NiFeSrP2 (No. 119) by r2SCAN meta-GGA => field gradient Vzz (Sr) -1.85 ×10²¹ V/m², field gradient's asymmetry (Sr) 0.07, quadrupole coupling size (Sr) 13.6 MHz, highest NQR line (Sr) 2.27 MHz, field gradient Vzz (Fe) 2.61 ×10²¹ V/m², field gradient's asymmetry (Fe) 0.07
Zr5ScP6 (No. 12) by r2SCAN meta-GGA => field gradient Vzz (Sc) -0.14 ×10²¹ V/m², field gradient's asymmetry (Sc) 0.05, quadrupole coupling size (Sc) 0.733 MHz, highest NQR line (Sc) 0.157 MHz
RhKCs2F6 (No. 225) by r2SCAN meta-GGA => field gradient Vzz (Cs) 0.00 ×10²¹ V/m², field gradient Vzz (K) 0.00 ×10²¹ V/m², field gradient Vzz (Rh) 0.00 ×10²¹ V/m², field gradient Vzz (F) 13.8 ×10²¹ V/m², field gradient's asymmetry (F) 0.00
EuFr2Cl4 (No. 139) by r²SCAN+rVV10 => field gradient Vzz (Fr) -6.81 ×10²¹ V/m², field gradient's asymmetry (Fr) 0.00, field gradient Vzz (Eu) -1.51 ×10²¹ V/m², field gradient's asymmetry (Eu) 0.00, quadrupole coupling size (Eu) 33.0 MHz, highest NQR line (Eu) 9.90 MHz
FeZrHf (No. 12) by r2SCAN meta-GGA => field gradient Vzz (Hf) 8.12 ×10²¹ V/m², field gradient's asymmetry (Hf) 0.42, quadrupole coupling size (Hf) 661 MHz, highest NQR line (Hf) 139 MHz, field gradient Vzz (Zr) 3.20 ×10²¹ V/m², field gradient's asymmetry (Zr) 0.79
La6SiAs2S3 (No. 12) by r²SCAN+rVV10 => field gradient Vzz (Si) 0.25 ×10²¹ V/m², field gradient's asymmetry (Si) 0.06, field gradient Vzz (As) 1.51 ×10²¹ V/m², field gradient's asymmetry (As) 0.36, quadrupole coupling size (As) 11.4 MHz, highest NQR line (As) 5.81 MHz
LaBS3O12 (No. 15) by r2SCAN meta-GGA => field gradient Vzz (La) 12.0 ×10²¹ V/m², field gradient's asymmetry (La) 0.73, quadrupole coupling size (La) 59.8 MHz, highest NQR line (La) 12.1 MHz, field gradient Vzz (B) 0.48 ×10²¹ V/m², field gradient's asymmetry (B) 0.62
FrSr(BH4)3 (P21212) by r2SCAN meta-GGA => field gradient Vzz (Fr) 7.03 ×10²¹ V/m², field gradient's asymmetry (Fr) 0.58, field gradient Vzz (Sr) 0.82 ×10²¹ V/m², field gradient's asymmetry (Sr) 0.35, quadrupole coupling size (Sr) 6.02 MHz, highest NQR line (Sr) 0.993 MHz